PET-MAD-S 1.6 (machine-learned potential) run on HfZr2TiSi8 in Cm finished: unit cell volume = 383.3 Å³, number of formula units Z = 2
DFT-PBEsol run on L21-Ni2TiAl finished: unit cell volume (Z = 4) = 198.0 Å³
DFT-PBEsol run on VCrB2 in Amm2 finished: unit cell volume (Z = 2) = 67.88 Å³
MACE-MPA-0 (machine-learned potential) run on ordered K0.5Na0.5NbO3 in Pm (remark: doubtful) finished: unit cell volume = 134.8 Å³, number of atoms in the cell = 10
DFT-r2SCAN run on LiCa3 in P4/mmm finished: unit cell volume = 151.1 Å³, number of atoms in the cell = 4
DFT-PBEsol run on Ba4Tl3InAs4 in Cm finished: unit cell volume (Z = 2) = 782.4 Å³
DFT-PBE run on InGaN2 in P63mc finished: unit cell volume = 104.8 Å³, number of formula units Z = 2, volume per atom = 13.10 Å³
DFT (LDA) run on Mn2CrCo in Pmm2 finished: unit cell volume = 40.44 Å³, number of formula units Z = 1, volume per atom = 10.11 Å³
MACE-MPA-0 (machine-learned potential) run on HfTa2ZrNbC5 in Imm2 finished: unit cell volume = 236.4 Å³, number of atoms in the cell = 20
DFT-PBEsol run on rock-salt lanthanum monosulfide finished: unit cell volume = 195.5 Å³, number of formula units Z = 4
DFT-PBEsol run on Zn3Ga5 in R-3m finished: unit cell volume (hexagonal axes) = 395.7 Å³, number of formula units Z = 3
r²SCAN+rVV10 run on NiCd2In in P63/mmc finished: unit cell volume = 147.2 Å³, number of atoms in the cell = 8, volume per atom = 18.40 Å³
r²SCAN+U run on LiZn2CoMn2O8 in P43212 finished: unit cell volume (56 atoms) = 543.2 Å³
DFT-r2SCAN run on D019 Fe3Ge finished: unit cell volume (8 atoms) = 98.16 Å³, volume per atom = 12.27 Å³
DFT-PBE run on AuPO3 in R32 finished: unit cell volume (hexagonal axes, Z = 9) = 1544 Å³
r²SCAN+rVV10 run on BaMgSb2 in Pnma finished: unit cell volume = 518.6 Å³, number of formula units Z = 4, volume per atom = 32.41 Å³
DFT (LDA) run on Nb4PdAg in Cmmm finished: unit cell volume (12 atoms) = 196.6 Å³
DFT-r2SCAN run on TiTaN2 in P-6m2 finished: unit cell volume = 41.24 Å³, number of formula units Z = 1
r²SCAN+D3(BJ) run on TaAsI in P-6m2 finished: unit cell volume (12 atoms) = 285.3 Å³
DFT-r2SCAN run on KIr3O6 in P63/m finished: unit cell volume = 322.2 Å³, number of atoms in the cell = 20
DFT-PBEsol run on In2SnSe in Pmm2 finished: unit cell volume (4 atoms) = 129.2 Å³
DFT-PBEsol run on rhombohedral vanadium sesquioxide finished: unit cell volume (hexagonal axes, 30 atoms) = 281.9 Å³, volume per atom = 9.398 Å³
r²SCAN-L run on CaAlAg4 in F-43m finished: unit cell volume = 483.4 Å³, number of atoms in the cell = 24
DFT-PBE run on AgCu2Al in Cmmm finished: unit cell volume (8 atoms) = 113.6 Å³, volume per atom = 14.20 Å³